Computed values

DFT (r2SCAN) gives CaZnOS in No. 36 (remark: signs depend on the cell's orientation) an ionic Pockels coefficient r33 of -0.97 pm/V, an ionic Pockels coefficient r23 of -0.64 pm/V, an ionic Pockels coefficient r51 of 0.38 pm/V, an ionic Pockels coefficient r13 of 0.39 pm/V and an ionic Pockels coefficient r42 of -0.33 pm/V.

r2SCAN and r2SCAN+rVV10 gives AlAsS$_4$ in No. 23 (remark: signs depend on the cell's orientation) an ionic Pockels coefficient r41 of -0.13 pm/V, an ionic Pockels coefficient r52 of -0.39 pm/V and an ionic Pockels coefficient r63 of -0.10 pm/V.